| Formula | Symmetry | Theory | p-type Fermi-level pinning energy above the valence-band maximum [eV] | n-type pinning energy below the CBM [eV] | Doping limit (lesser of n-type and p-type) [eV] |
|---|---|---|---|---|---|
| Cu2Ta4O11 | C2/c | the study of doping limits (r²SCAN, against HSE06's band edges) | 0.60 | 2.02 | 0.60 |